First-principles data

orthorhombic perovskite GaGdO₃ was studied in Boltzmann equation in the hybrid HSE06 (remark: without scattering by spins), where its ratio of the best direction's lattice thermal conductivity to the worst's at 300 K by the Boltzmann equation in HSE06 equals 1.19, its lattice thermal conductivity in HSE06 at 300 K in the worst direction equals 5.78 W/(m K) and its mean lattice thermal conductivity at 300 K by the Boltzmann equation in HSE06 equals 6.46 W/(m K).